NiIrZnSn [F-43m] was studied in DFT (r2SCAN), where its total magnetic moment per atom equals 0.04 μB per atom.
Within DFT (r2SCAN), V4SiC2As [P-6m2] is found to have an average Bader volume of V of 8.7 Å3, an average Bader volume of Si of 17.4 Å3, an average Bader volume of C of 10.9 Å3 and an average Bader volume of As of 18.0 Å3.
Cs4Mg3H10 [Cmce] was studied in DFT (r2SCAN), where its average electron effective mass equals 0.60 mₑ.
Within DFT (r2SCAN), Y5Pt2Au [I4/mcm] is found to have an average Bader volume of Y of 18.0 Å3, an average Bader volume of Pt of 33.1 Å3 and an average Bader volume of Au of 40.9 Å3.
Within r2SCAN with HSE06 band edges, Se on Zn's site in Zn3BeSe4 [P-43m] (remark: further charges may be stable) is found to have a zero-phonon transition energy for hole capture by the q = -2 defect of 1.85 eV, a reorganization energy for hole capture by the q = -2 defect of 0.64 eV, a ⟨ħω⟩ (h⁺ capture, initial q = -2) of 18 meV, a Huang–Rhys factor (lower bound) for hole capture in the -2 charge state of 35.6, a classical NMP hole-capture barrier (initial charge state -2) of 0.58 eV and a luminescence band maximum for radiative capture of a hole by the defect with charge -2 of 1.21 eV.
Within vdW-DF3-opt1, ZrTe3 [P21/m] is found to have a density of states N(E) averaged over approximately EF ± 0.4 eV of 0.338 states/eV per atom.
The Sb(Ge)–Ga(Ge) complex in diamond-cubic germanium [Fd-3m] was studied in hybrid DFT (HSE06), where its net magnetic moment of the defect with charge 0 equals 0 Bohr magnetons.
Within PBEsol+DMFT, MnTaMoIr [P-43m] is found to have a largest persistent d-electron local moment in the paramagnet of 2.928 Bohr magnetons and a highest instantaneous on-site magnetic moment of the d electrons of 3.265 Bohr magnetons.
KGeH2 [P1] was studied in DFT (r2SCAN), where its average Bader charge of K equals 0.82 e, its average Bader charge of Ge equals 0.11 e and its average Bader charge of H equals -0.47 e.
Within DFT (r2SCAN), Ca2AgZn4Ge3 [P-4m2] is found to have an unscreened free-electron (Drude) plasma energy of 4.42 eV, a minimum unscreened plasma energy over polarizations of 2.74 eV, a lowest plasmon energy of 13.55 eV, a solar absorptance at zero transmittance of 46 %, a visible light transmittance of a 10 nm film of 24 % and a spectral width of the indefinite-permittivity range of 0.20 eV.
Within r2SCAN+rVV10, phosphorus heptabromide [Pnma] is found to have a mean force-constant self-term for P of 333 N/m and a mean force-constant self-term for Br of 78 N/m.
InTi4Se8 [R-3m] was studied in r2SCAN+rVV10, where its CIE L* equals 63, its CIELAB a* (+ red, − green) equals 8, its b* (CIELAB color) equals 7 and its CIELAB chroma equals 10.
Within DFT (r2SCAN), CoRhNiAg [Cmm2] (using the RuRhNiAg cell parameters) is found to have a density of states N(E) averaged over approximately EF ± 0.2 eV of 1.002 states/eV per atom, a mean carrier speed at the Fermi energy of 3.250 10⁵ m/s, a spin polarization around the Fermi energy of -64.98 % and a maximum local spin moment of 2.053 Bohr magnetons.
the MoN(10-11) [P6_3mc]/WC(10-11) [P-6m2] interface, fit 3 was studied in r2SCAN+rVV10, where its work of separation W_sep equals 6.48 J/m^2, its shortest nearest-neighbour distance across the interface equals 2.10 angstrom and its interfacial contact potential equals -0.316 eV.
Hf2ON2 [P1] was studied in DFT (r2SCAN), where its single-crystal elastic constant C24 equals -0.5 GPa, its single-crystal elastic constant C25 equals -2.0 GPa, its single-crystal elastic constant C26 equals -6.4 GPa, its single-crystal elastic constant C34 equals -0.1 GPa, its single-crystal elastic constant C35 equals -0.4 GPa and its single-crystal elastic constant C36 equals 7.0 GPa.
CsZnP [P6_3/mmc] was studied in QSGW with the vertex, where its Eg (QSGW with vertex corrections) equals 1.52 eV and its minimum direct band gap from QSGW with vertex corrections equals 1.88 eV.
Within DFT (r2SCAN), KRhS2 [P-3m1] is found to have a min. optical phonon freq. at Γ (imag. as negative) of 107.0 cm-1, a κL perpendicular to c at room temperature of 18.28 W m-1 K-1 and a κL along the c axis at room temperature of 4.788 W m-1 K-1.
Within r2SCAN+rVV10, BaCa2LaTe4 [P2/m] is found to have an orbital-resolved DOS at EF for Ba 5d (eV⁻¹ per Ba atom) of 0.40, an orbital-resolved DOS at EF for Ca 3d (eV⁻¹ per Ca atom) of 0.24, an orbital-resolved DOS at EF for La 5d (eV⁻¹ per La atom) of 1.18, an orbital-resolved DOS at EF for La 4f (eV⁻¹ per La atom) of 0.16, an orbital-resolved DOS at EF for Te 5s (eV⁻¹ per Te atom) of 0.002 and an orbital-resolved DOS at EF for Te 5p (eV⁻¹ per Te atom) of 0.041.
KPtO6I [P312] ((11-20) biaxial strain, ε = +0.75%) was studied in DFT (r2SCAN), where its min. optical phonon freq. at Γ (imag. as negative) equals 102.0 cm-1, its relative permittivity εr (electronic contribution, averaged over directions) equals 3.777 and its static refractive index n(0) averaged over directions equals 1.944.
Cu3TaNbO8 [P1] was studied in r2SCAN+U, where its magnitude of the spin contribution to the copper magnetic moment in the presence of SOC equals 0.71 Bohr magnetons.
barium tritelluride [P-42_1m] was studied in hybrid DFT (HSE06), where its E_form equals -1.03 eV atom⁻¹.
Within DFT (r2SCAN), Ti3Ga2Al3 [Pmmm] is found to have a Re(ε) at 633 nm of 2.5 and an imaginary part of the dielectric constant at a wavelength of 633 nm of 21.
Within r2SCAN+rVV10, Pb(O2)Br2 [C2/m] is found to have an energy above hull (E_hull) of 37 meV atom⁻¹, an energy of cohesion of 2.98 eV atom⁻¹, a calculated density of 4.58 g/cm3 and a formation energy per atom including spin-orbit coupling of -0.566 eV atom⁻¹.
Within DFT (r2SCAN), MnRu2 [Cm] is found to have a DOS(EF) of 0.73 per eV per atom.
Sr3HfO5 [Pnma] was studied in DFT (r2SCAN), where its calculated density equals 6.04 g/cm3, its formation energy ΔEcp relative to the most competing phases equals 45 meV atom⁻¹ and its energy of cohesion equals 6.19 eV atom⁻¹.
Within SevenNet-l3i5 (machine-learned potential), Pd5Pb7 [I4mm] (using the Pd5Sn7 cell parameters) (remark: without LO-TO splitting) is found to have an ω_max(Γ) of 194 cm-1.
Within DFT (r2SCAN), BaSrMgSi2O7 [P2_1] is found to have a max. EO coefficient rij of 0.64 pm/V, a (n³r)_max of 2.95 pm/V and a largest electro-optic n³r normalised to the permittivity along the field of 0.36 pm/V.
Within G0W0 with spin-orbit coupling, HfGeS3 [R3c] is found to have a calculated Eg of 1.58 eV.
Within DFT (r2SCAN), Hg3SeTe2 [Imm2] is found to have a min. optical phonon freq. at Γ (imag. as negative) of 18.18 cm-1.
Within DFT (r2SCAN), Ag3Zn [P6_3/mmc] is found to have a Re(ε) at 633 nm of -22 and an imaginary part of the dielectric constant at a wavelength of 633 nm of 4.7.
Within HSEsol, Cd8S3Se5 [R3m] is found to have a calculated Eg of 1.48 eV.
Within r2SCAN+U, MnO(OH) [Pnma] is found to have a highest lattice vibrational frequency of 3166 cm-1, an ωLO,max at Γ of 3166 cm-1, a mean vibrational frequency of 697 cm-1, a Debye temperature from the first moment of the phonon density of states of 1336 K, a largest phonon band gap of 1720 cm-1 and a phonon zero-point energy EZP of 129.5 meV atom⁻¹.